rVV10 gives laitakarite (Bi4Se2S) a volume of the unit cell (hexagonal axes, Z = 3) of 651.4 Å³. PBEsol predicts that CaSnC2O6 (space group R-3, No. 148) has a unit cell volume (hexagonal axes) of 390.7 Å³ and a number of atoms in the cell of 30. PET-OMat-S (machine-learned potential) predicts that Zn4SiIBr3 (space group P-43m, No. 215) has a unit cell volume of 270.8 Å³, a number of formula units Z of 1 and a volume per atom of 30.09 Å³. PBE predicts that LiF (space group Fm-3m) has a unit cell volume (8 atoms) of 67.28 Å³. r2SCAN gives Ni4CuAl3 (space group Cmmm) a conventional cell volume (Z = 2) of 183.7 Å³ and a volume per atom of 11.48 Å³. BLYP gives L12 Pt3Zn a conventional cell volume of 63.98 Å³ and a number of atoms in the cell of 4. PBE predicts that Cr2Ni6P3 (space group Pmmn, No. 59) has a unit cell volume of 247.7 Å³ and a number of atoms in the cell of 22. HSE12s predicts that Ge4RuP4 (space group P1, No. 1) has a conventional cell volume of 161.4 Å³, a number of atoms in the cell of 9 and a volume per atom of 17.94 Å³. PBEsol predicts that SrAu4Sn (space group F-43m, No. 216) has a volume of the unit cell of 499.5 Å³ and a number of atoms in the cell of 24. SevenNet-0 (machine-learned potential) gives NbGeSb (space group P4/nmm, No. 129) a cell volume V (Z = 2) of 116.8 Å³ and a volume per atom of 19.46 Å³. r2SCAN gives LiMgAlSe3 (space group Cc, No. 9) a cell volume V of 584.2 Å³ and a number of atoms in the cell of 24. PBEsol predicts that diindium trioxide (space group C2/m, No. 12) has a unit cell volume of 269.0 Å³, a number of atoms in the cell of 20 and a volume per atom of 13.45 Å³. PBEsol gives Mg6S2SeTe3 (space group P3m1, No. 156) a volume of the conventional unit cell (Z = 1) of 338.4 Å³ and a volume per atom of 28.20 Å³. PBE predicts that NaAuO (space group P4/mmm, No. 123) has a unit cell volume of 49.34 Å³ and a number of formula units Z of 1. r2SCAN gives Ti4InSiC2 (space group P-6m2, No. 187) a unit cell volume (Z = 1) of 111.4 Å³. PBEsol predicts that CrIr3Si4 (space group R3, No. 146) has a unit cell volume (hexagonal axes, 24 atoms) of 313.6 Å³. PBE+D3(BJ) predicts that Sb2S3 (space group C2/m) has a volume of the conventional unit cell (20 atoms) of 476.6 Å³. PBEsol predicts that Ru4Ir3 (space group R-3m, No. 166) has a volume of the unit cell (hexagonal axes) of 286.6 Å³ and a number of atoms in the cell of 21. PBEsol gives WCuAl (space group P4/nmm) a unit cell volume (Z = 2) of 84.20 Å³ and a volume per atom of 14.03 Å³. optPBE-vdW predicts that RbKCu2Se2 (space group P-3m1, No. 164) has a cell volume of 156.5 Å³ and a number of atoms in the cell of 6. HSE06 predicts that CuAs2O6 (space group C2/m) has a unit cell volume (Z = 2) of 178.9 Å³. r2SCAN gives Mg5Rh6Bi (space group Cmmm, No. 65) a cell volume V (Z = 2) of 367.7 Å³ and a volume per atom of 15.32 Å³. PET-OMat-S (machine-learned potential) gives MgSiAsP (space group I212121, No. 24) a unit cell volume of 361.1 Å³ and a number of formula units Z of 4. HSE06 predicts that W4Nb3 (space group R-3m, No. 166) has a unit cell volume (hexagonal axes, 21 atoms) of 347.3 Å³. PBEsol gives SnZn4Te5 (space group P3m1, No. 156) a cell volume of 609.4 Å³ and a number of formula units Z of 2. vdW-DF3-opt2 gives BaScSnF (space group P4/nmm, No. 129) a unit cell volume of 216.3 Å³, a number of formula units Z of 2 and a volume per atom of 27.03 Å³. PBEsol gives Ta2CrFe (space group Pm-3m, No. 221) a volume of the conventional unit cell (Z = 4) of 223.9 Å³. r²SCAN0+SOC predicts that HfPbSi2O8 (space group I-4m2, No. 119) has a volume of the conventional unit cell (Z = 2) of 261.8 Å³. r2SCAN predicts that TmOBr (space group P4/nmm, No. 129) has a unit cell volume of 122.4 Å³, a number of atoms in the cell of 6 and a volume per atom of 20.40 Å³. PBE predicts that Ga2ScAlO6 (space group P4/mmm, No. 123) has a cell volume V of 118.5 Å³ and a number of atoms in the cell of 10. rev-vdW-DF2 gives germanium(II) sulfide (space group Imma, No. 74) a volume of the conventional unit cell (8 atoms) of 212.6 Å³. rSCAN gives NbNi2Al (space group P4/mmm) a cell volume V of 51.23 Å³ and a number of atoms in the cell of 4.